crystal, symmetry, theory, result
CuTa2(P2O7)3, P21/c, r²SCAN, magnetic polarization J 0.030 T
Sr8PN2, C2/m, r2SCAN+rVV10, magnetic polarization J 0.022 T; Fermi-level spin polarization 42 %
lead chromium fluoride PbCrF4, I4/mcm, r2SCAN+U, magnetic polarization J 0.51 T
RbNiAsF6, P3, r2SCAN+U, magnetic polarization J 0.15 T
barium manganese ruthenium oxide BaMnRuO6, P312, r2SCAN+U, magnetic polarization J 0.091 T
Ta3MnGa2C2, P3m1, r²SCAN, magnetic polarization J 0.31 T; Fermi-level spin polarization -25 %
WCs2BrF6, C2/m, r2SCAN+U, magnetic polarization J 0.050 T
sodium cadmium actinium fluoride Na2CdAcF8, Pmmm, r²SCAN, magnetic polarization J 0.067 T; Fermi-level spin polarization -100 %
intermetallic FePd12Ag3, P4/mmm, r²SCAN, magnetic polarization J 0.30 T; Fermi-level spin polarization -41 %
Fe5RhPd4, P4/mmm, r²SCAN, magnetic polarization J 1.55 T; Fermi-level spin polarization -64 %
Ba2MgMo4O22Se4, P1, r2SCAN+U, magnetic polarization J 0.046 T
potassium lanthanum cerium telluride K4La3CeTe8, R-3m, r2SCAN+rVV10, magnetic polarization J 0.019 T
CrNiPd4, C2/m, r²SCAN, magnetic polarization J 0.19 T; Fermi-level spin polarization -24 %
Ni3Fe2V(PO4)6, R3, r2SCAN+U, magnetic polarization J 0.14 T; Fermi-level spin polarization 100 %
sodium strontium molybdenum oxide NaSr3MoO6, C2/c, r2SCAN+U, magnetic polarization J 0.074 T
iron titanium oxide Fe7Ti5O18, P1, r2SCAN+U, magnetic polarization J 0.74 T